First-principles data

r²SCAN+rVV10 gives NbLiNaBr6 (space group P-31c) a magnetic moment on the niobium atom of 0.70 Bohr magnetons.

r²SCAN+rVV10 gives C26H24Br2CoN4O8 (space group P-1) a magnetic moment on the cobalt atom of 2.59 Bohr magnetons.

r2SCAN meta-GGA predicts that Zn2Ca6O (space group P21/c) has a magnetic moment on the zinc atom of 0.07 Bohr magnetons.

r2SCAN meta-GGA gives Cr3GaC (space group Pm-3m) a magnetic moment on the chromium atom of 2.11 Bohr magnetons, a magnetic moment on the gallium atom of -0.22 Bohr magnetons and a magnetic moment on the carbon atom of -0.24 Bohr magnetons.

r2SCAN meta-GGA gives Pd12VHf3 (space group P4/mmm) a magnetic moment on the vanadium atom of 1.89 Bohr magnetons.

r2SCAN meta-GGA predicts that Au5TiSc4 (space group P4/mmm) has a magnetic moment on the titanium atom of 1.03 Bohr magnetons.

r2SCAN meta-GGA predicts that Yb2CuB2O6 (space group C2/m) has a magnetic moment on the ytterbium atom of 0.43 Bohr magnetons and a magnetic moment on the copper atom of 0.11 Bohr magnetons.

r²SCAN+U+rVV10 predicts that CrFeO2Br2 (space group Pmm2) has a magnetic moment on the chromium atom of 2.45 Bohr magnetons.

r²SCAN+rVV10 gives NbI2Cl5 (space group I4mm) a magnetic moment on the iodine atom of 0.06 Bohr magnetons.

r2SCAN meta-GGA predicts that Sn2Fe3S2 (space group R-3m) has a magnetic moment on the iron atom of 2.55 Bohr magnetons.

r²SCAN+U gives CrMnCoO4 (space group P4122) a magnetic moment on the cobalt atom of -2.48 Bohr magnetons, a magnetic moment on the manganese atom of 3.37 Bohr magnetons and a magnetic moment on the chromium atom of 2.41 Bohr magnetons.

r²SCAN+rVV10 predicts that Pu3RbBr8 (space group Pm-3m) has a magnetic moment on the plutonium atom of 5.42 Bohr magnetons.

r2SCAN meta-GGA predicts that Fe5LaAs3 (space group Cmcm) has a magnetic moment on the lanthanum atom of -0.06 Bohr magnetons.

r²SCAN+rVV10 gives NpRb2CsCl8 (space group P2/m) a magnetic moment on the neptunium atom of 2.65 Bohr magnetons.

r²SCAN+rVV10 predicts that IrY6Te5 (space group C2/m) has a magnetic moment on the iridium atom of -0.04 Bohr magnetons.

r2SCAN meta-GGA predicts that NpO6S (space group P21/c) has a magnetic moment on the neptunium atom of 0.77 Bohr magnetons.

r2SCAN meta-GGA gives Gd3Am2O10 (space group C2/m) a magnetic moment on the americium atom of 4.04 Bohr magnetons.

r²SCAN+U+rVV10 predicts that vanadium(IV) fluoride (space group Cmmm) has a magnetic moment on the vanadium atom of 0.77 Bohr magnetons.

r2SCAN meta-GGA predicts that GaCr2V2S8 (space group Imm2) has a magnetic moment on the chromium atom of 2.70 Bohr magnetons and a magnetic moment on the vanadium atom of 1.52 Bohr magnetons.

r²SCAN+U gives VMgP4O12 (space group C2/c) a magnetic moment on the vanadium atom of 2.25 Bohr magnetons.

r2SCAN meta-GGA predicts that Ga6TcGd2 (space group Fm-3m) has a magnetic moment on the technetium atom of 1.03 Bohr magnetons.

r2SCAN meta-GGA predicts that Al2MnCr2Mo (space group P4mm) has a magnetic moment on the molybdenum atom of -0.83 Bohr magnetons and a magnetic moment on the manganese atom of 2.68 Bohr magnetons.

r2SCAN meta-GGA gives Ga2InBa8 (space group C2/m) a magnetic moment on the indium atom of -0.24 Bohr magnetons and a magnetic moment on the gallium atom of -0.12 Bohr magnetons.

r2SCAN meta-GGA predicts that Fe5CrV6 (space group Immm) has a magnetic moment on the chromium atom of 1.94 Bohr magnetons.

r2SCAN meta-GGA gives Ni9Fe2Mn (space group P4/mmm) a magnetic moment on the manganese atom of 3.58 Bohr magnetons and a magnetic moment on the iron atom of 3.18 Bohr magnetons.

r²SCAN+U predicts that MnYbF5 (space group C2/c) has a magnetic moment on the ytterbium atom of -0.83 Bohr magnetons and a magnetic moment on the manganese atom of 4.09 Bohr magnetons.

r²SCAN+rVV10 predicts that Am2CsCl8 (space group C2/m) has a magnetic moment on the americium atom of 5.59 Bohr magnetons.

r²SCAN+rVV10 predicts that VCrS4 (space group C2) has a magnetic moment on the chromium atom of 2.50 Bohr magnetons and a magnetic moment on the vanadium atom of 0.45 Bohr magnetons.

r2SCAN meta-GGA predicts that MgCa2Si2 (space group P4/mbm) has a magnetic moment on the calcium atom of 0.05 Bohr magnetons and a magnetic moment on the magnesium atom of 0.04 Bohr magnetons.

r²SCAN+U predicts that SrVP2O8 (space group P-1) has a magnetic moment on the vanadium atom of 0.80 Bohr magnetons.

r²SCAN+U gives quadruple perovskite Mn4Cu3GdO12 a magnetic moment on the gadolinium atom of -6.92 Bohr magnetons, a magnetic moment on the copper atom of -0.67 Bohr magnetons, a magnetic moment on the manganese atom of 2.88 Bohr magnetons and a magnetic moment on the oxygen atom of -0.09 Bohr magnetons.

r2SCAN meta-GGA gives TaMn3Na3Se8 (space group R-3m) a magnetic moment on the manganese atom of 4.11 Bohr magnetons and a magnetic moment on the tantalum atom of 0.24 Bohr magnetons.